Computed values

We ran DFT-HSE06 on Cu5Ge (space group R32) ((0001) biaxial strain, ε_∥ = +2.4%, ε_⊥ = 0) and found that its theoretical E_g is 0.00 eV.

When CeRu2P2 (space group I4/mmm) is calculated with DFT-r2SCAN, the density of states at the Fermi level is 0.61 per eV per atom.

We ran PBEsol with spin–orbit coupling on Mg2PtAg (space group Fm-3m) and found that its phonon energy at which the cumulative resistivity at 77 K reaches 50% of its total is 8.3 meV.

We ran DFT-r2SCAN on W3NiRh4 (space group I4/mmm) and found that its bulk modulus B_0 is 303 GPa.

When a neutral Mg vacancy (VMg) in ordered Mg0.25Hg0.75S (space group P-43m) (μ_Mg at the Mg-rich limit) is calculated with r2SCAN+rVV10, the total magnetic moment change ΔM is 0.0 μB.

We ran DFT-HSE06 on ordered InP0.2Sb0.8 (space group R3m) (biaxial ε_∥ = -1.5%, (0001) plane) and found that its V/N is 32.4 A^3/atom.

When tantalum(V) fluoride (TaF5) (space group C2/m) is calculated with r2SCAN+rVV10, the max. phonon frequency is 755 cm^-1, the ω_LO,max at Γ is 753 cm^-1, the average phonon wavenumber is 305 cm^-1, the Debye temperature from the mean phonon frequency is 585 K, the largest phonon band gap is 129 cm^-1 and the zero-point vibrational energy is 56.7 meV per atom.

We ran DFT-r2SCAN on LaYCu2O2Te2 (space group P4mm) and found that its DOS effective mass m_d* of the conduction band is 2.2 m₀, its CB effective density of states at 300 K is 8.4e+19 cm⁻³, its energy distance from the lowest conduction band to the next is 0.35 eV, its effective mass (holes) is 0.56 m₀, its effective hole mass for density of states calculations is 2.0 m₀ and its effective valence band density of states (300 K) is 7.3e+19 cm⁻³.

We ran DFT-PBEsol on TiCo2Ge (space group P42/mmc) and found that its bulk modulus B_0 is 192 GPa.

When the (101) surface of SrAu2 (space group Imma) (top layer Sr, then 2 Au) is calculated with DFT-r2SCAN, the Δz of surface Sr (positive away from the slab center) is -0.37 Å.

We ran DFT-r2SCAN on calcium tantalum oxynitride (CaTaO2N) (space group Pmc21) and found that its lattice contribution to the thermal conductivity at 300 K, maximized over direction (Boltzmann equation, r2SCAN functional) is 4.22 W/m-K.

We ran DFT-r2SCAN on CaYAgS3 (space group C2/m) and found that its shortest Ag–S bond length is 2.48 Å, its shortest Y–S bond length is 2.74 Å and its shortest Ca–S bond length is 2.92 Å.

We ran diffusion Monte Carlo on cohesion (with LDA's fixed nodes, against r2SCAN) on Cs6Ba2CaI12 (space group R-3) and found that its cohesive energy correction ΔE_coh from diffusion quantum Monte Carlo is 0.13 eV/atom.

When InS (space group R3m) is calculated with HSE06 with spin–orbit coupling, the Seebeck coefficient along a at zero doping and T = 900 K is -789 μV K⁻¹.

When the (211) surface of calcium metal (Ca) (space group Im-3m) (top layer Ca, then Ca) is calculated with DFT-r2SCAN, the mean in-plane tensile surface stress is -0.2 N/m.

When La6Sn2NF (space group Fm-3m) is calculated with r2SCAN+rVV10, the principal EFG component V_zz at the F site is 0.00 ×10²¹ V/m².